Calculated properties

formula	symmetry	functional	result
Al5 Ga1	P6̄m2	PET-OMAD-S (machine-learned potential)	unit cell volume (6 atoms) 98.67 Å³
Ru4GeSi	P-6	PET-OMat-S (machine-learned potential)	unit-cell volume 254.4 Å³; number of formula units Z 3
C1 Hf2 Si1	P6₃/mmc	DFT (PBEsol)	volume of the unit cell 121.2 Å³; number of atoms in the cell 8
C2H3AuClN	P21/m	r²SCAN+D3(BJ)	cell volume V 219.8 Å³; number of atoms in the cell 16